At the DFT (r2SCAN) level, AlSc$_7$N$_8$ (space group P4/mmm, tetragonal) shows a volume of the conventional unit cell of 176.9 Å³ and a number of formula units Z of 1.

At the r2SCAN+rVV10 level, Ca$_3$Sb$_4$ (space group Cmcm, orthorhombic) shows a cell volume V of 820.7 Å³, a number of formula units Z of 4 and a volume per atom of 29.31 Å³.

According to r2SCAN+rVV10, Cs2Sr4I9 (space group P-1) has a unit cell volume (30 atoms) of 1307 Å³.

According to r2SCAN+rVV10, Pb$_2$AgNaF$_6$ (space group R3, rhombohedral) has a unit-cell volume (hexagonal axes, Z = 3) of 460.8 Å³.

At the MACE-MPA-0 (machine-learned potential) level, NiPdTiSi (space group F$\bar{4}$3m, cubic) shows a unit cell volume of 215.8 Å³ and a number of atoms in the cell of 16.

At the r2SCAN+rVV10 level, PbSr$_2$BaSe$_4$ (space group Pmmm, orthorhombic) shows a volume of the unit cell of 252.2 Å³ and a number of formula units Z of 1.

According to DFT-PBEsol, GaIn$_4$BP$_3$As$_3$ (space group Cm, monoclinic) has a volume of the unit cell (24 atoms) of 552.3 Å³.

At the r2SCAN+rVV10 level, MgLa$_3$N (space group Pm$\bar{3}$m, cubic) shows a cell volume (5 atoms) of 137.6 Å³.

According to DFT (r2SCAN), ScLaAs$_2$Te$_2$ (space group Pmn2$_1$, orthorhombic) has a unit-cell volume of 308.7 Å³, a number of atoms in the cell of 12 and a volume per atom of 25.73 Å³.

At the WC level, SnCdCl$_6$ (space group P312, trigonal) shows a unit cell volume of 192.7 Å³ and a number of atoms in the cell of 8.

According to r2SCAN+rVV10, Al$_7$Na$_3$P$_8$ (space group P3m1, trigonal) has a cell volume V of 380.3 Å³ and a number of atoms in the cell of 18.

According to DFT (r2SCAN), Ni$_7$Ge (space group Fm$\bar{3}$m, cubic) has a unit cell volume of 345.9 Å³, a number of atoms in the cell of 32 and a volume per atom of 10.81 Å³.